First-principles data

Calculations on Si: silicon with 2 C and 1 Ni added, and 1 Si removed, structure e38c87 with PBEsol yield an E − E_initial of -0.32 eV.

Calculations on HfO2: the (−111) surface of monoclinic HfO2 with 1 C, 2 F and 3 H added, structure 97c7a8 with r²SCAN yield an E − E_initial of -1.83 eV.

Calculations on SiC: 4H-SiC with 2 C, 1 F and 1 N added, in charge state +1, structure f2a7f3 with PBEsol yield an E − E_initial of -1.80 eV.